formula & space group & case & method & remark & result \\
\hline
SrAlF5 & C2/c & - & r2SCAN meta-GGA & - & E above hull 46 meV/atom; E$_{coh}$ 5.41 eV per atom; D$_{calc}$ 3.41 g/cc \\
AgHg$_2$AlTe$_4$ & I$\bar{4}$2m, no. 121 & - & HSE06+SOC & - & undoped Seebeck coefficient at 600 K in the density-of-states scattering model -601 μV K⁻¹; undoped Seebeck coefficient at 900 K in the density-of-states scattering model -394 μV K⁻¹ \\
Ni$_3$Au$_4$ & I4/mmm, no. 139 & - & r2SCAN meta-GGA & - & D$_{calc}$ 15.74 g/cc; energy above the convex hull of competing phases 87 meV/atom; E$_{coh}$ 3.86 eV per atom; electronic density of states at the Fermi level N(E$_F$) 0.73 per eV per atom \\
Sr3Ca3TiS8 & R-3m & - & r2SCAN+rVV10 & - & mean force-constant self-term for Sr 98 N/m; mean force-constant self-term for Ca 89 N/m; mean force-constant self-term for Ti 113 N/m; mean force-constant self-term for S 98 N/m \\
Mg$_4$SnSiO$_8$ & P3m1, no. 156 & uniaxial strain ∥ [1$\bar{1}$00]: -2% & HSE06+BSE & - & binding energy of the first direct exciton 0.778 eV; index of refraction at 589 nm (excitons included) 1.856 \\
Rb3KTe2 & P-4m2 & - & r2SCAN+rVV10 & - & cell volume per atom 49 Å3/atom \\
MgCd$_2$O$_3$ & Cmc2$_1$, no. 36 & (110)-oriented surface, MgCdO-terminated, with O beneath and, on the other side, O-terminated, with Cd beneath & r2SCAN meta-GGA & - & surface energy γ̄ (mean of top and bottom surfaces) 1.12 J m⁻²; filled surface-state level above E$_v$ 0.12 eV; half the trace of the mean surface stress tensor (tensile positive) -0.3 N/m \\
NaPt$_3$Cu$_{22}$ & P4/nmm, no. 129 & - & r2SCAN meta-GGA & - & cell volume per atom 13 Å3/atom \\
Ta$_2$CrB$_2$ & P4/mbm, no. 127 & - & r2SCAN meta-GGA & - & Drude plasma energy 2.4 eV; ⟨v_F²⟩^(1/2) 0.29 ×10⁶ m/s; electronic density of states N(E$_F$) for both spin directions 0.30 per eV per atom; dimensionless electron–phonon coupling (EPC) strength λ 0.20; transport e-ph coupling strength (λ$_{tr}$) 0.22; phonon energy at 50% of the integrated transport EPC strength λ$_{tr}$ 32 meV \\
LaGaSe$_2$ & Cm, no. 8 & - & r2SCAN+rVV10 & - & C44 39.9 GPa; C55 35.9 GPa; C66 51.6 GPa; C15 0.7 GPa; C25 0.9 GPa; C35 -1.4 GPa \\
Mg$_2$SnN & R$\bar{3}$m, no. 166 & - & r2SCAN meta-GGA & - & ΔE$_f$ -0.6 eV per atom \\
AgScTe$_2$ & P$\bar{4}$m2, no. 115 & - & r2SCAN+rVV10 & - & cell volume per atom 31 Å3/atom \\
A-La$_2$O$_3$ & - & uniaxial strain ∥ [11$\bar{2}$0]: +2% & LAK & doubtful & reciprocal of the direction-averaged inverse hole effective mass 2.147 m₀ \\
NaGd2Te3 & Immm & (010) surface & r2SCAN meta-GGA & - & work function Φ 3.0 eV \\
SrCaB5O9Cl·H2O & P1 & electrons & HSE06+SOC & - & 600 K Seebeck coefficient when doped to 1e+18 carriers per cubic centimeter -503 μV K⁻¹; 600 K Seebeck coefficient when doped to 1e+19 carriers per cubic centimeter -308 μV K⁻¹; 600 K Seebeck coefficient when doped to 1e+20 carriers per cubic centimeter -132 μV K⁻¹ \\
α-quartz SiO$_2$ & - & N$_{\mathrm{O}}$–N$_{\mathrm{O}}$ center & HSE06 hybrid DFT & the host may rearrange around N_O–N_O(+3); N_O–N_O(+3) may not be converged & pair binding energy for N$_{\mathrm{O}}^{•}$ + N$_{\mathrm{O}}^{•}$ + h⁺ ⇌ (N$_{\mathrm{O}}$-N$_{\mathrm{O}}$)$^{•••}$ (energy cost of separating the pair) 2.45 eV \\
Ca$_2$Pt$_4$AgSb$_3$ & P$\bar{4}$m2, no. 115 & - & r2SCAN meta-GGA & - & absorption cross section per unit volume of a small sphere in water from 400 to 700 nm 21 μm²/μm³; absorption cross section per unit volume of a small sphere in water from 700 to 1350 nm 8.0 μm²/μm³ \\
Zn$_5$TeSe$_4$ & I$\bar{4}$m2, no. 119 & F$_{\mathrm{Te}}$ & r2SCAN with HSE06 band edges & - & ZPL energy for electron capture by the 0 charge state 1.07 eV; relaxation energy E$_{rel}$ (electron capture, initial charge 0) 1.00 eV; ⟨ħω⟩ (e⁻ capture, initial q = 0) 14 meV; lower-bound Huang-Rhys factor for capture of an electron by the defect with charge 0 70.3; classical CC-diagram barrier to nonradiative electron trapping by a defect of charge 0 0.00 eV \\
CuBeAsO$_4$ & I$\bar{4}$, no. 82 & - & r2SCAN meta-GGA & - & magnitude of C$_Q$(Be) 0.064 MHz; position of the highest-frequency peak in the beryllium NQR spectrum 0.032 MHz; EFG V$_{zz}$ (As) 0.53 ×10²¹ V/m²; As quadrupolar asymmetry parameter η$_Q$ 0.00; magnitude of C$_Q$(As) 3.96 MHz; position of the highest-frequency peak in the arsenic NQR spectrum 1.98 MHz \\
Pd$_2$Au & Immm, no. 71 & - & r2SCAN meta-GGA & - & cell volume per atom 16 Å3/atom \\
Pd$_{12}$GaSn$_3$ & P4/mmm, no. 123 & - & r2SCAN meta-GGA & - & optical dielectric constant (real part, 633 nm) -9.3; ε$_2$ at 633 nm 34 \\
CeHg$_4$Pb & P6/mmm, no. 191 & - & r2SCAN meta-GGA & - & computed E$_g$^SOC 0.00 eV \\
BaRhRuSn$_2$ & P4/nmm, no. 129 & - & MS-B86bl & - & reflectance at 589 nm 57.59 %; Im(ñ) at 589 nm 3.211; 193 nm refractive index 1.845; Im(ñ) at 193 nm 1.641 \\
CsRbSnTeSe$_2$ & C2/m, no. 12 & - & r2SCAN+rVV10 & - & cell volume per atom 41 Å3/atom \\
CaAgScS$_3$ & P2$_1$/m, no. 11 & - & r2SCAN meta-GGA & - & F$_{vib}$(50 K) 34 meV/atom; F$_{vib}$(100 K) 30 meV/atom; F$_{vib}$(200 K) 12 meV/atom; F$_{vib}$(298 K) -17 meV/atom; F$_{vib}$(600 K) -147 meV/atom; F$_{vib}$(1000 K) -379 meV/atom \\
Tl$_2$SrInCl$_5$ & Cmc2$_1$, no. 36 & - & r2SCAN+rVV10 & - & occupation n_6s per Tl atom 1.9; occupied Tl 6s band center relative to the valence band maximum -3.54 eV; occupation n_6p per Tl atom 0.8; occupation n_5s per In atom 1.9; occupied In 5s band center relative to the valence band maximum -1.95 eV; occupation n_5p per In atom 0.8 \\
ZnFe3O(PO4)3 & P21/m & - & r2SCAN+U & - & shortest P–O bond length 1.52 Å; shortest Fe–O bond length 1.84 Å; shortest Zn–O bond length 1.92 Å \\
La$_2$GaAlO$_6$ & C2/m, no. 12 & - & r2SCAN meta-GGA & - & mean force-constant self-term for La 189 N/m; mean force-constant self-term for Ga 294 N/m; mean force-constant self-term for Al 304 N/m; mean force-constant self-term for O 190 N/m \\
CaS (100) (Fm$\bar{3}$m)/UO$_3$ (100) (Pm$\bar{3}$m) stack & - & - & r2SCAN+rVV10 & - & separation work 0.82 J m⁻²; d$_{min}$ (film–substrate) 2.39 Å; dipole potential step across the interface -1.32 eV \\
TaNi$_2$Te$_2$ & Pnma, no. 62 & - & r2SCAN+rVV10 & - & occupation n_5p per Te atom 4.3; centre of gravity of the occupied Te 5p states with respect to the Fermi energy -3.77 eV \\
CuRhO$_2$ (01$\bar{1}$2) (R$\bar{3}$m)/ZnIn$_2$Te$_4$ (100) (I$\bar{4}$) stack, fit 2 & - & - & r2SCAN+rVV10 & - & separation work 0.622 J m⁻²; d$_{min}$ (film–substrate) 2.53 Å; dipole potential step across the interface -0.674 eV \\
CoMnAlO$_4$ & P4$_1$22, no. 91 & - & r2SCAN+U & - & electron DOS mass m$_{de}$ 5.8 m₀; conduction band effective density of states N$_c$ at 300 K 3.5e+20 cm⁻³; energy separation to the next conduction band of the same spin 0.00 eV; m$_h$ 6.0 m₀; hole density-of-states effective mass 5.3 m₀; N$_v$ at 300 K 3.1e+20 cm⁻³ \\